Simulation summary

formula & symmetry & theory & total magnetic moment per formula unit [Bohr magnetons] \\
\hline
Br1 S1 Sc1 & Pmmn & r²SCAN & 0.00 \\